Computed values

CaFeN (P42/mmc) was studied in DFT-PBEsol, where its volume of the unit cell (Z = 2) equals 88.62 Å³.